First-principles data

Nd3Pd5Sn5 [C2/m], (100) surface
functional: DFT-r2SCAN
remark: on the Nd side of (100), O next to Nd, H to Nd and Sn
barrier to splitting adsorbed H2O in r2SCAN: 0.66 eV
transition-state energy for splitting H2O in r2SCAN: -0.203 eV